DFT (r2SCAN) predicts that ScCu2Zn4 (I4/mmm, tetragonal) has a conventional cell volume of 198.9 Å³, a number of formula units Z of 2 and a volume per atom of 14.21 Å³.
DFT (PBEsol) predicts that Ga5NSb4 (Cm, monoclinic) has a cell volume of 482.4 Å³ and a number of atoms in the cell of 20.
optPBE-vdW predicts that BaPt2Si (Pmmn, orthorhombic) has a unit cell volume (8 atoms) of 187.7 Å³.
revTPSS gives ScPd2Ga2 (P-3m1) a volume of the conventional unit cell (5 atoms) of 86.68 Å³.
DFT (r2SCAN) predicts that dicalcium silicate (Ca2SiO4) (P21/m, monoclinic) has a unit cell volume (Z = 2) of 183.1 Å³ and a volume per atom of 13.08 Å³.
rVV10 predicts that P4SO6 (P21/c, monoclinic) has a cell volume V (Z = 4) of 709.0 Å³.
hybrid DFT (HSE06) gives Ir3RhP4S4 (R3, rhombohedral) a unit cell volume (hexagonal axes) of 537.0 Å³ and a number of atoms in the cell of 36.
MACE-MPA-0 (machine-learned potential) gives RhPt4 (I4/m) a volume of the unit cell of 153.7 Å³ and a number of formula units Z of 2.
DFT (LDA) gives B2 platinum manganese (Pm-3m, cubic) a unit cell volume (Z = 1) of 27.40 Å³.
PET-OMat-S (machine-learned potential) predicts that HfPd (P4/nmm) has a volume of the unit cell (Z = 2) of 73.78 Å³.
DFT (PBEsol) predicts that Ba2Sr6Ca (C2/m, monoclinic) has a conventional cell volume (18 atoms) of 939.7 Å³.
DFT (PBEsol) gives Ni2Cu7Sn3 (P3m1, trigonal) a unit cell volume (12 atoms) of 161.9 Å³.
DFT (PBEsol) predicts that RuCuGa2 (Fm-3m, cubic) has a unit cell volume of 211.6 Å³, a number of atoms in the cell of 16 and a volume per atom of 13.22 Å³.
DFT (r2SCAN) gives Cs3PdC2 (P6322) a unit cell volume of 459.6 Å³, a number of formula units Z of 2 and a volume per atom of 38.30 Å³.
rev-vdW-DF2 gives Rb2Cu2GeS4 (C222, orthorhombic) a unit cell volume of 400.3 Å³ and a number of formula units Z of 2.
PBEsol+D3(BJ) predicts that RbKHgSe (I-4m2) has a volume of the unit cell of 233.1 Å³ and a number of formula units Z of 2.